GGA-PBE gives L10 CuAu a volume of the conventional unit cell (2 atoms) of 30.00 Å³.

r²SCAN predicts that rhombohedral Sn<sub>7</sub>S<sub>6</sub>Se [#148] has a volume of the conventional unit cell (hexagonal axes) of 1045 Å³ and a number of formula units Z of 3.